Calculated properties

[r2SCAN+SOC] NaAuHPS4 (P1): enthalpy of formation = -0.47 eV per atom
[OFR2] HfTiCu (P4/nmm), (110) biaxial strain, ε = -0.75%: electronic DOS in a window of about ±0.2 eV centered on the Fermi energy = 0.559 states/eV per atom
[r2SCAN+rVV10] a-HfLaSiON (27.4 at.% Hf, 9 at.% La, 2.7 at.% Si, 34.7 at.% O and 26.1 at.% N) (remark: a learned potential made the glass): mass density ρm = 8.54 g/cc
[r2SCAN+rVV10] KUBr6 (Cc): avg. Bader vol. (K) = 22.5 Å³, avg. Bader vol. (U) = 18.5 Å³, avg. Bader vol. (Br) = 39.6 Å³
[DFT (r2SCAN)] Rb4LiCd3F12 (Im-3m): bare plasma frequency ωpl = 1.17 eV, rms Fermi velocity ⟨v_F²⟩^(1/2) = 1.75 ×10⁵ m/s, product of electrical resistivity ρ and carrier mean free path λ = 66.7 ×10⁻¹⁶ Ω m², transport spin polarisation = -100 %
[DFT (r2SCAN)] jeppeite (K2Ti6O13) (C2/m): E_hull = 0.0 meV per atom, cohesion energy = 6.38 eV per atom, crystallographic density Dx = 3.57 g/cc; vs measured: density 3.3 g/cm³ (single crystal, whisker)
[r2SCAN+rVV10] Tl2PuTeSe4 (P2/m): magnetisation μ0M = 0.20 T, DOS spin polarization at EF = 48 %
[DFT (r2SCAN)] Ti4C3 (Pm-3m): enthalpy of formation = -0.82 eV per atom
[DFT (r2SCAN)] ZnZrNb2O8 (P2): frequency of the strongest IR mode = 566 cm-1, intensity of the strongest infrared line = 2959 km/mol, total intensity of the IR-active modes = 18022 km/mol, highest polar LO phonon frequency = 840 cm-1
[RPA@r2SCAN] TiRu2Ni (P4/mmm): enthalpy of formation = -0.27 eV per atom
[r2SCAN+rVV10] rhombohedral HgIn (01-12)/hexagonal AlB2 (10-11) junction: W_sep = 1.10 J m⁻², shortest film–substrate distance = 2.45 Å, Φ(HgIn) − Φ(AlB2) = -0.452 eV
[hybrid DFT (HSE06)] LiRhF5 (C2/c): computed lowest direct bandgap = 2.46 eV
[DFT (r2SCAN)] PuSb (P6_3/mmc): lowest optical-branch frequency at the BZ center (negative for an imaginary mode) = 70.19 cm-1
[r2SCAN+rVV10 with HSE06 band edges] orthorhombic BaI2 (100)/sulvanite-type Cu3VSe4 (100) heterojunction: band offset VBM(BaI2) − VBM(Cu3VSe4) = -1.24 eV, band offset CBM(BaI2) − CBM(Cu3VSe4) = 0.957 eV
[r2SCAN with HSE06 band edges] La3GaO6 (Cmc21), O vacancy, site 8b at 0.16 0.01 0.27, in the growth that favours it most (remark: further charges may be stable): defect formation energy ΔHD,q (q = +2, EF = EV) = -4.98 eV, defect formation energy ΔHD,q (q = +1, EF = EV) = -1.46 eV, defect formation energy ΔHD,q (q = 0, EF = EV) = 3.18 eV
[DFT (r2SCAN)] Ra3IrO6 (C2/m): E_hull = 0.0 meV per atom, cohesion energy = 4.97 eV per atom, crystallographic density Dx = 8.95 g/cc, spin-orbit-corrected formation energy per atom = -2.118 eV per atom